Calculated properties

Crystal; Space group; Method; Remark; Result
La2Ti4Pd3Rh; Amm2; DFT-PBEsol; doubtful: it relaxed to a cell whose proportions differ from the given one's by over 8%; cell volume (Z = 2) 399.0 Å³
Hg5S4Se; Cm, no. 8; Stillinger-Weber (force field); -; "cell volume 513.8 Å³; number of formula units Z 2"
NTaZr; P4/nmm, no. 129; DFT-r2SCAN; -; "cell volume (6 atoms) 86.76 Å³; volume per atom 14.46 Å³"
Pb7SSe5Te; R3m, no. 160; DFT-PBEsol; -; "cell volume (hexagonal axes) 1203 Å³; number of formula units Z 3"
AsNb6Si; Pm-3, no. 200; DFT-PBE; -; "cell volume (Z = 1) 134.7 Å³; volume per atom 16.83 Å³"
GeN8Si3Zn4; P1, no. 1; DFT-PBEsol; -; "cell volume 168.1 Å³; number of formula units Z 1"
ScAu2In; Fm-3m; r²SCAN+rVV10; -; "cell volume 301.4 Å³; number of atoms in the cell 16"
elemental boron; Pnnm, no. 58; DFT-r2SCAN; -; cell volume (28 atoms) 195.4 Å³
IIn2LiS3; Cm, no. 8; DFT-r2SCAN; -; "cell volume 384.3 Å³; number of atoms in the cell 14"
Cs4Ag2TaSbTe8; C2; r²SCAN+rVV10; -; cell volume (Z = 2) 1284 Å³
C8H6F3NO; P-1, no. 2; rVV10; doubtful: two programs disagree under rVV10; "cell volume 368.3 Å³; number of formula units Z 2; volume per atom 9.692 Å³"
Pd3Pt4Rh; I4/mmm, no. 139; DFT-r2SCAN; -; "cell volume 239.5 Å³; number of atoms in the cell 16"
CoIrSi2; P21, no. 4; MACE-MPA-0+D3(BJ) (machine-learned potential); -; "cell volume 94.35 Å³; number of formula units Z 2"
D019 GaTi3; P63/mmc, no. 194; HSE12s; -; "cell volume (8 atoms) 129.0 Å³; volume per atom 16.12 Å³"
Al7InN8; Cmmm, no. 65; PET-OMat-S+D3(BJ) (machine-learned potential); -; "cell volume 281.3 Å³; number of formula units Z 2"
AuCaLa2Sr; P4/mmm, no. 123; r²SCAN+SOC; -; cell volume (5 atoms) 207.3 Å³
IrLiPSc; F-43m, no. 216; DFT-r2SCAN; -; cell volume (16 atoms) 224.1 Å³
thortveitite-type lutetium disilicate; -; DFT-PBE; -; "cell volume 283.6 Å³; number of formula units Z 2"
AsCa3Li3PSb; P-6, no. 174; DFT-PBEsol; -; cell volume (9 atoms) 191.1 Å³
PdTi2; Fmmm, no. 69; DFT-r2SCAN; -; "cell volume (12 atoms) 191.1 Å³; volume per atom 15.93 Å³"
K2LiNbO4; P21/c; DFT-r2SCAN; -; cell volume (Z = 4) 520.6 Å³
Cd5HgTe6; P3m1, no. 156; MACE-MPA-0 (machine-learned potential); -; "cell volume 442.5 Å³; number of formula units Z 1"
metallic silver; Im-3m, no. 229; DFT-PBE; -; "cell volume 35.86 Å³; number of atoms in the cell 2"
ordered Sn0.25Ge0.25Si0.5O2; Pm, no. 6; MACE-MPA-0+D3(BJ) (machine-learned potential); -; "cell volume 112.7 Å³; number of atoms in the cell 12"
rubidium tribromoplumbate; Cmcm, no. 63; r²SCAN+rVV10; -; "cell volume 707.8 Å³; number of atoms in the cell 20"
alpha-tin(II) oxide; -; DFT (LDA); -; cell volume (4 atoms) 66.07 Å³
Al5In3N8; P3m1, no. 156; DFT-PBEsol; -; "cell volume 196.3 Å³; number of formula units Z 1"
Al3In2P2Sb3; R3m, no. 160; DFT-PBEsol; -; "cell volume (hexagonal axes) 825.2 Å³; number of formula units Z 3"
TiTa2W3; Cmm2; optB88-vdW; -; "cell volume 201.6 Å³; number of atoms in the cell 12"
F3LiMoNa2O3; R3, no. 146; DFT-HSE06; -; cell volume (hexagonal axes, Z = 3) 374.2 Å³
rock-salt lead monotelluride; Fm-3m, no. 225; DFT-r2SCAN; -; cell volume (Z = 4) 279.0 Å³
Au8Ca3Sn; R3m, no. 160; DFT-r2SCAN; -; "cell volume (hexagonal axes) 755.6 Å³; number of formula units Z 3; volume per atom 20.99 Å³"